formula, space group, functional, incompressibility [GPa]
LuTlSe2, R-3m, PBEsol, 47
Th5Ge4Se, Immm, r²SCAN, 93
Rh3Cd2Sn, Cmmm, r²SCAN, 161
InGa2Sn4, Cmmm, r²SCAN, 48
TiNbIr2, P4/mmm, r²SCAN, 261
YRuSn2, Cmcm, r²SCAN, 108
TaNiPdAu, F222, r²SCAN, 224
AgIrTe4, P2/m, r²SCAN+rVV10, 45